Calculated properties

formula & symmetry & system & method & remark & result & lab value \\
\hline
PdRuHf$_{2}$ & Fm-3m, no. 225 & - & HSE12 & - & density of states within about 0.2 eV of the Fermi level 0.508 states/eV per atom; mean Fermi velocity 6.020 10⁵ m/s & - \\
NiSr–Al$_{2}$O$_{3}$ interface & - & - & r2SCAN with HSE06 band edges & a learned potential made the glass; doubtful & hole barrier 5.028 eV & - \\
Ta2RuPtSn2 & I-42d & - & r2SCAN shifted to the HSE06 gap & - & refractive index at 589 nm (across c) 5.46; refractive index at 589 nm (along c) 5.42 & - \\
La2GaAs & Cmcm & - & r2SCAN+rVV10 & - & reflectance (450 nm) 38 %; reflectance (550 nm) 41 %; reflectance (633 nm) 40 %; reflectance (650 nm) 40 % & - \\
C$_{20}$H$_{24}$N$_{2}$O$_{6}$ & P-1, no. 2 & - & r2SCAN with spin–orbit coupling & - & valence spin splitting 0.00 meV; valence spin splitting coefficient α 0.00 eV Å; conduction spin splitting 0.00 meV; conduction spin splitting coefficient α 0.00 eV Å & - \\
Au$_{2}$Tm & I4/mmm, no. 139 & - & DFT (r2SCAN) & - & bulk modulus 118 GPa & - \\
WBi$_{2}$O$_{6}$ & P4$_{2}$/mnm, no. 136 & - & r2SCAN shifted to the HSE06 gap & - & calculated onset above band gap 0.36 eV; onset of direct absorption at 10 per μm 2.94 eV; direct absorption at 589 nm 0.00 per μm; efficiency of an ideal solar cell 0.5 μm thick by direct absorption 6.7 % & - \\
Cr$_{4}$InCuS$_{8}$ & F-43m, no. 216 & T/K = 600 & DFT (r2SCAN) & - & cubic forces at classical thermal displacements percent of harmonic 24; four phonon percent of heat carrying phonons scattering 15; tunnelling percent of conductivity 5 & - \\
IrAsP & P2$_{1}$, no. 4 & - & DFT (r2SCAN) & - & mean Bader basin volume (Ir) 17.3 Å³; mean Bader basin volume (As) 16.7 Å³; mean Bader basin volume (P) 15.3 Å³ & - \\
Ni$_{2}$CoSc$_{8}$ & C2/m, no. 12 & - & r2SCAN+rVV10 & the magnetic order is undecided & net magnetic moment 0.01 μB per atom & - \\
CuV4S8 & F-43m & - & r2SCAN with spin–orbit coupling & - & spin magnetisation 0.27 T & - \\
MnCrHf4Nb2N6 & P4mm & - & DFT (r2SCAN) & - & density 11.06 g/cm³; cohesive energy 6.68 eV/atom; states at Fermi level 0.256 per eV per atom & - \\
AuPtPd$_{4}$ & P4/mmm, no. 123 & - & DFT (r2SCAN) & - & plasma frequency 6.05 eV; rms Fermi velocity 4.47 ×10⁵ m/s; resistivity times mean free path 7.88 ×10⁻¹⁶ Ω m²; lowest plasma frequency 5.52 eV; highest plasma frequency 6.30 eV; resistivity times mean free path along best axis 6.81 ×10⁻¹⁶ Ω m² & - \\
Os$_{3}$YRb$_{2}$O$_{12}$ & R-3m, no. 166 & - & DFT (r2SCAN) & - & formation energy -1.64 eV per atom & - \\
ZrSi$_{3}$CGe$_{3}$ & Pmm2, no. 25 & - & DFT-PBEsol & - & lowest optical phonon at the zone centre (negative if imaginary) -68.77 cm⁻¹ & - \\
MgZr(BO$_{3}$)$_{2}$ & R$\bar{3}$ & T/K = 300 & DFT (r2SCAN) & - & lattice thermal conductivity (a) 9.9 W/(m K); lattice thermal conductivity (b) 9.9 W/(m K); lattice thermal conductivity (c) 7.8 W/(m K) & - \\
CdInF3 & P4/nmm & Na on Cd's site & the study of a defect (r2SCAN+rVV10, against HSE06's band edges) & - & defect's formation energy in mid-gap, under the growth that favours it 0.10 eV & - \\
tetragonal HfH$_{2}$(101)/tetragonal ThOSe(001) interface & - & - & r2SCAN+rVV10 with HSE06 band edges & this method failed a lab check: a barrier's change between two metals on one substrate & electron barrier -0.35 eV; hole barrier 1.66 eV & - \\
GaLiSiO$_{4}$ & Pna2$_{1}$, no. 33 & (010)-oriented surface, top layer Li (out of LiGa), then O, SiO$_{2}$, O, Ga (out of LiGa) and LiGa, from the bulk band edges & hybrid DFT (HSE06) & - & surface electron affinity 2.38 eV & - \\
BaZrB$_{2}$O$_{6}$ & R-3, no. 148 & Al atom occupying a Zr lattice site & r2SCAN with HSE06 band edges & further charges may be stable & zero phonon line (electron capture at charge 0) 4.47 eV; relaxation energy (electron capture at charge 0) 1.37 eV; mean phonon energy (electron capture at charge 0) 87 meV; classical barrier to nonradiative capture (electron capture at charge 0) 1.75 eV; emission peak if radiative (electron capture at charge 0) 3.10 eV; emission width at 300 K (electron capture at charge 0) 0.84 eV & - \\
rhombohedral Sb(0001)/hexagonal WC(10-11) stack & - & - & r2SCAN+rVV10 & - & work of separation 1.90 J/m²; shortest distance across 2.28 Å; contact potential 0.0383 eV & - \\
Zn$_{3}$Cu$_{8}$ & C2/m, no. 12 & - & DFT (r2SCAN) & - & absorption of a small sphere in water (400 to 700 nm) 30 μm²/μm³; absorption of a small sphere in water (700 to 1350 nm) 0.51 μm²/μm³ & - \\
PtNb$_{3}$ & Pm-3n, no. 223 & same cell size and shape as Hf$_{3}$Pt & hybrid DFT (HSE06) & - & calculated band gap 0.00 eV & unstrained PtNb3 (A15, Pm-3n): band gap 0 eV (a metal, no gap) \\
SnTl$_{2}$SeTe & P2$_{1}$/m, no. 11 & - & hybrid DFT (HSE06) & doubtful & onset of strong absorption (10 per μm) 1.391 eV & - \\